Simulation summary

| Crystal | Space group | System | Functional | Remark | Result |
|---|---|---|---|---|---|
| inverse weberite MnVF₅·2H₂O | - | - | r2SCAN+U | - | paramagnetic Curie–Weiss temperature -9.7 K |
| Tl₂BiP₂S₇ | C2/c | - | HSE06 | - | theoretical Eg^dir 2.89 eV; theoretical band gap including spin-orbit coupling 2.21 eV; theoretical spin-orbit-corrected direct band-gap energy 2.35 eV |
| VP₂S₆ | P1 | - | r2SCAN+rVV10 | without LO-TO splitting | top zone-centre optical mode 587 1/cm |
| 1T-hafnium diselenide | P3̄m1 | electrons in the conduction band | HSE06 + spin-orbit coupling | - | maximum S²σ/τ at room temperature 27 ×10¹⁰ W/(m K² s); maximum S²σ/τ at 600 K 74 ×10¹⁰ W/(m K² s); maximum S²σ/τ at 900 K 120 ×10¹⁰ W/(m K² s) |
| YPd₂Si₂ | I4/mmm | (100)-oriented surface, slab thickness = 6.1 Å | HSE06 | doubtful: it includes the strain energy of another functional's geometry | γ_surf 1.7 J/m² |
| Sr2SmSbO6 | P21/c | - | r²SCAN | - | mean Sr on-site force constant 105 N/m; mean Sm on-site force constant 260 N/m; mean Sb on-site force constant 577 N/m; mean O on-site force constant 178 N/m |
| Cd₀.₇₅Zn₀.₂₅GeP₂ | I4̄2d | chemically disordered alloy | r²SCAN | - | energy of mixing 8.8 meV atom⁻¹; symmetric Margules parameter W 0.188 eV per shared site; ρ_calc 4.48 g/cm³; (V − V_Vegard)/V_Vegard 0.0 % |
| MgSc2O4 | Fd-3m | - | r²SCAN | - | theoretical band gap 4.5 eV |
| NiFeTa4O12 | Cmmm | - | r2SCAN+U | - | energy above the convex hull 1 meV atom⁻¹; ρ_calc 8.28 g/cm³; energy of formation including the spin-orbit interaction -2.827 eV atom⁻¹ |
| CrAu₃ | Pmmn | - | r²SCAN | - | abs(m_spin) on Cr (SOC) 3.78 μ_B |
| AgMoTeO₆ | P3̄1c | - | r²SCAN | - | in-plane (ab) electron effective mass 2.0 m₀; electron effective mass along the c axis 24 m₀ |
| SrCoP | P4/nmm | - | r2SCAN+rVV10 | - | (ρλ)_max (worst transport axis) 49.0 ×10⁻¹⁶ Ω m²; current spin polarization 39 % |
| BaMo(PO₄)₂ | P3̄ | - | r2SCAN+U | - | energy above the convex hull 6 meV atom⁻¹; ρ_calc 4.31 g/cm³ |
| ZrAuZn₂ | F4̄3m | - | r²SCAN | - | Drude plasma frequency 5.23 eV; root-mean-square Fermi velocity 7.57 ×10⁵ m/s; electrical resistivity times electron MFP 13.6 ×10⁻¹⁶ Ω m² |
| HfRuGa₂ | P2₁/m | - | r²SCAN | - | cell volume per atom 16 Å^3/atom |
| Co₉ZnGa₂ | P4/mmm | pressure: 8 GPa | r²SCAN | - | total magnetic moment per atom 1.1 Bohr magnetons per atom |